Simulation summary

We ran r2SCAN+rVV10 on Ni₂GeO₆ (C2/m, monoclinic) and found that its unit cell volume (Z = 2) is 180.6 Å³.